{"formula": "1T-TiS2", "sg": "P-3m1", "xc": "r2SCAN+rVV10", "Debye temperature from the first moment of the phonon density of states [K]": 450, "widest gap in the phonon density of states [cm-1]": 0, "expt.": "Debye temperature = 234 K (calorimetric, from T^3 term below 7 K, low-temperature heat capacity)"}